First-principles data

formula & space group & system & functional & remark & result \\
\hline
Ti2CrIr & Fm-3m & - & rVV10 & - & electronic density of states near the Fermi level (within about 0.4 eV) 0.912 states/eV per atom; spin polarisation of the electronic states near the Fermi level -38.09 %; maximum local spin moment 0.836 μ_B \\
Ti2V2Mo3 & C2/m & - & r2SCAN & - & V_zz at the Ti nucleus -1.06 ×10²¹ V/m²; quadrupole asymmetry parameter for titanium 0.31; Ti NQCC (absolute value) 6.35 MHz; highest ν_NQR(Ti) 1.35 MHz; V_zz at the V nucleus -0.96 ×10²¹ V/m²; quadrupole asymmetry parameter for vanadium 0.99 \\
Au6Zn2In & C2/m & - & r2SCAN & - & interband part of Im ε(ω) at a photon energy of 3 eV 8.5; interband part of Im ε(ω) at a photon energy of 5 eV 4.2 \\
Rh5Zn & C2/m & - & r2SCAN & - & L* value 89; CIE a* 1; yellowness (b*) 5; CIE 1976 a,b chroma 5 \\
DyNiPtO4 & P-1 & - & r²SCAN+U & - & cell volume per atom 11.3 Å³ per atom \\
Sr2InHfO6 & P21/c & - & r2SCAN & - & centroid of the Sr-projected phonon DOS 120 1/cm; centroid of the In-projected phonon DOS 171 1/cm; centroid of the Hf-projected phonon DOS 127 1/cm; centroid of the O-projected phonon DOS 352 1/cm \\
RbBaSrO6Br & R3m & - & G0W0+BSE & - & exciton binding energy (lowest direct state) 1.630 eV \\
SmSbTe & P4/nmm & - & r²SCAN+rVV10 & - & average imaginary part of the interband relative permittivity (800–2500 nm) 11 \\
ordered SnS0.75Se0.25 & C2/m & - & AM05 & - & formation enthalpy -0.40 eV per atom \\
CaZnAs & C2/m & - & r²SCAN + spin-orbit coupling & The undoped crystal's own electrons and holes change the coefficient by 10 μV/K or more up to 10¹⁸ per cm³ at 600 K and up to 10¹⁹ at 900 K, and the second set's often at heavier doping and lower temperature too. Those values hang on the gap, and on giving electrons and holes the same relaxation time. r2SCAN usually makes a gap too narrow. HSE06 gives these bands a gap of 0.77 eV & number density of carriers of each sign without doping at room temperature 1.1e+14 cm⁻³; number density of carriers of each sign without doping at 600 K 1.4e+17 cm⁻³; number density of carriers of each sign without doping at 900 K 2.3e+18 cm⁻³ \\
TiV3O8 & P1 & at T = 300 K & r²SCAN+U & - & median MFP of heat-carrying phonons 36 nm; median group velocity v_g of the heat carriers 3.7 km s⁻¹; median phonon lifetime (heat-carrying modes) 7.5 ps \\
half-Heusler TiRhBi & - & - & PBEsol & - & conduction-band effective mass 0.66 m_e \\
Ca2Rh2Cd & Immm & - & r2SCAN & - & calcium 3d density of states at the Fermi energy per eV per calcium atom 0.18; rhodium 4d density of states at the Fermi energy per eV per rhodium atom 0.88; cadmium 4d density of states at the Fermi energy per eV per cadmium atom 0.031 \\
C15H18ClNO & P-1 & - & r²SCAN+rVV10 shifted to the HSE06 gap & - & long-wavelength index of refraction 1.73; high-frequency dielectric constant 2.98; real part of the complex refractive index at 589 nm 1.76; long-wavelength refractive-index anisotropy 0.226; birefringence value (Δn) at λ = 589 nm 0.253; constringence 30 \\
Bi2CdCoO6 & P1 & - & r²SCAN+U & - & energy separation to the next valence band of the same spin 0.04 eV \\
Ba3Ca2Au4Zn2 & P-3m1 & - & r2SCAN & - & reflectance at a wavelength of 450 nm 58 %; reflectance at a wavelength of 550 nm 72 %; reflectance at a wavelength of 633 nm 70 %; reflectance at a wavelength of 650 nm 70 % \\
Ti4MnIr & P4/mmm & Ag_Ir, 1 of 4 replaced & PET-OMat-S (machine-learned potential) & - & substitution energy E_sub 2.34 eV \\
V4Rh5In & P4/mmm & - & r2SCAN & - & bulk modulus 214 GPa \\
LaNi2Au & Pmma & - & r2SCAN & - & interband part of Im ε(ω) at a photon energy of 0.5 eV 68; interband part of Im ε(ω) at a photon energy of 0.75 eV 53; interband part of Im ε(ω) at a photon energy of 1 eV 39; interband part of Im ε(ω) at a photon energy of 1.25 eV 27; interband part of Im ε(ω) at a photon energy of 1.5 eV 23; interband part of Im ε(ω) at a photon energy of 2 eV 18 \\
Y2AsN & P4/mmm & at 10 GPa & MACE-MPA-0 (machine-learned potential) & - & wavenumber of the lowest-lying optical phonon at the Brillouin zone centre (negative if imaginary) -196.1 1/cm \\
Na2ThSb2 & P-3m1 & - & r2SCAN & - & Hill shear modulus 22.01 GPa; E_Hill 55.28 GPa; second-order elastic constant C11 73.42 GPa; second-order elastic constant C12 24.14 GPa; second-order elastic constant C13 23.97 GPa \\
NaTlNpF6 & P-31c & - & r²SCAN+U & - & V_zz at the F nucleus 2.93 ×10²¹ V/m²; quadrupole asymmetry parameter for fluorine 0.43 \\
Y2IrGa6 & C2/m & - & r2SCAN & - & interband part of Im ε(ω) at a photon energy of 3 eV 18; interband part of Im ε(ω) at a photon energy of 5 eV 10 \\
CsIrF6 & R-3 & - & r2SCAN & - & total magnetic moment per atom 0.00 μ_B/atom \\
TiZnMg2 & P4/mmm & - & PBEsol & - & cell volume per atom 17.5 Å³ per atom \\
Y4Co4Al & C2/m & - & r2SCAN & - & V_zz at the Al nucleus 2.55 ×10²¹ V/m²; quadrupole asymmetry parameter for aluminum 0.80; Al NQCC (absolute value) 9.05 MHz; highest ν_NQR(Al) 2.47 MHz \\
TiPd8Cu2 & C2/m & - & r2SCAN & - & G-modulus 58.4 GPa; Young's modulus (Y) 158 GPa; Poisson's ratio ν 0.35; calculated density 10.8 g/cc; K 182 GPa; A^U 1.6 \\
Hf3Co4Zn & R-3m & - & r2SCAN & - & plasma frequency 3.57 eV; root mean square (RMS) electron velocity on the Fermi surface 4.63 ×10⁵ m/s; figure of merit ρ_0λ 18.8 ×10⁻¹⁶ Ω m²; lowest plasma frequency ω_p 3.56 eV; maximum plasma energy ħω_p 3.58 eV; ρλ along the most favorable axis 18.7 ×10⁻¹⁶ Ω m² \\
Hf3TaNi2 & Fmm2 & - & r2SCAN & - & bare intraband plasma frequency ħω_p 2.77 eV; lowest principal unscreened plasma frequency 2.33 eV; first (lowest) plasmon energy 17.76 eV; localised surface plasmon Q factor (−ε_1/ε_2) for 633 nm light 0.33; percentage of solar radiation absorbed by an opaque slab 35 %; luminous transmittance of a 10 nm thick film 21 % \\
Sr3As4(010) grown on RuAl2(001) & - & - & r²SCAN+rVV10 & - & ideal work of separation (W_sep) 1.38 J/m²; minimum interfacial distance 2.42 Å; interface dipole -1.30 eV \\
Cs3Ba(AsO4)2 & C2/m & - & r²SCAN shifted to the HSE06 gap & - & long-wavelength index of refraction 1.79; high-frequency dielectric constant 3.20; real part of the complex refractive index at 589 nm 2.00; long-wavelength refractive-index anisotropy 0.306; birefringence value (Δn) at λ = 589 nm 0.777; direct absorption onset at α = 1 μm⁻¹ 2.48 eV \\
Ta3GeB2 & P63/mmc & - & r2SCAN & - & N(E_F) 0.38 per eV per atom \\